DFT results

rhombohedral Cs3La3US8 (R-3m) by r2SCAN+rVV10 -> magnetisation μ<sub>0M</sub> 0.046 T
half-Heusler YAuSn (F-43m) by r2SCAN -> root-mean-square displacement of Y along one axis at 0 K 0.038 angstrom, root-mean-square displacement of Au along one axis at 0 K 0.033 angstrom, root-mean-square displacement of Sn along one axis at 0 K 0.036 angstrom
CaPt<sub>2</sub>InSn (No. 11) by r2SCAN -> calculated band gap with SOC 0.00 eV
Ag (111) [Fm-3m]/AlF<sub>3</sub> (01-12) [R-3c] Schottky contact by r2SCAN+rVV10 with HSE06 band edges (remark: this method failed a lab check: a barrier's change between two metals on one substrate) -> Schottky barrier to the conduction band 1.87 eV, Schottky barrier to the valence band 8.87 eV
Ti<sub>2</sub>Co<sub>2</sub>CuAl<sub>5</sub> (No. 127) by r2SCAN -> avg. Bader charge (Ti) 1.31 e, avg. Bader charge (Co) -3.34 e, avg. Bader charge (Cu) -0.73 e, avg. Bader charge (Al) 0.96 e
BaZnCr2O8 (R-3), at 300 K by r2SCAN -> cutoff frequency for 50% of the phonon heat transport 48 cm-1, cutoff frequency for 90% of the phonon heat transport 165 cm-1
Li<sub>2</sub>B<sub>2</sub>Se<sub>5</sub> (No. 63), gap: HSE06, wavelength: 589, thickness: 500 by r2SCAN with independent particles and HSE06's gap, at long wavelengths -> long-wavelength refractive index (IPA) 2.28, independent-particle birefringence Δn in the long-wavelength limit 0.499
alpha-TeO2 (P41212), Ho on Te's site, in the growth that favours it most by r2SCAN with HSE06 band edges -> defect formation energy of the -1 charge state for E<sub>F</sub> at the valence band edge 3.09 eV
Nb<sub>5</sub>Mo<sub>3</sub> (No. 65), on the lattice of V5Mo3 by HSE06 -> calculated band gap 0.00 eV
zinc platinocyanide (ZnPt(CN)<sub>4</sub>) (No. 132) by r2SCAN -> N 2p electron count per atom (filled states) 3.8, nitrogen 2p band centre (filled states only, valence band top at zero) -2.87 eV
Cs<sub>3</sub>NaAg<sub>2</sub>As<sub>2</sub> (No. 6) by r2SCAN+rVV10 -> energy separation between the two highest valence bands 0.13 eV
AuPS<sub>4</sub> (No. 2), holes by HSE06 + SOC -> thermopower S with 1e+18 carriers/cm³ at 900 K 674 μV K⁻¹, thermopower S with 1e+19 carriers/cm³ at 900 K 476 μV K⁻¹, thermopower S with 1e+20 carriers/cm³ at 900 K 281 μV K⁻¹, thermopower S with 1e+21 carriers/cm³ at 900 K 106 μV K⁻¹
1T-stannic selenide, temperature: 600, bands: hse06, carriers: electrons, doping: 19 by AMSET without the carriers' screening of phonons (r2SCAN's bands fitted to HSE06's, with spin-orbit coupling) -> thermoelectric power from AMSET for 10¹⁹ electrons/cm³ at 600 K -381 μV K⁻¹, AMSET power factor at 600 K and optimal electron doping 24.8 μW/(cm K²), maximum n-type power factor along the best axis at 600 K (AMSET) 28.9 μW/(cm K²), best-to-worst-axis S²σ ratio at 600 K from AMSET, at the electron concentration that maximizes the best-axis S²σ 1.8, peak n-type ZT at 600 K with an assumed lattice thermal conductivity 0.89
non-crystalline silicon-hydrogen (56 at.% Si and 44 at.% H, density 1.927 g/cm³) by r2SCAN with HSE06's shift (remark: a learned potential made the glass; this method failed a lab check: refractive index) -> real part of the refractive index at 633 nm 3.020
HfRhSn (No. 190) by r2SCAN -> single-crystal elastic constant C11 264 GPa, single-crystal elastic constant C12 129 GPa, single-crystal elastic constant C13 119 GPa, single-crystal elastic constant C33 206 GPa, single-crystal elastic constant C44 88.2 GPa
La<sub>2</sub>Si<sub>4</sub>CN<sub>6</sub> (No. 62), neutral V<sub>C</sub> defect, C-rich by r2SCAN (remark: Another defect let the crystal relax to a form that is 2 meV per atom lower, so the crystal is unstable at 0 K, and these numbers are for the undistorted form) -> total moment difference (final − initial) 0.0 μB